DFT results

PET-OMat-S (machine-learned potential) gives rhombohedral Co₂NiSn₂ intermetallic (R3m) a unit cell volume (hexagonal axes, 15 atoms) of 222.8 Å³.
PET-OMat-S (machine-learned potential) predicts that monoclinic Ta₃Si₅Ge (C2) has a unit cell volume (Z = 2) of 269.8 Å³.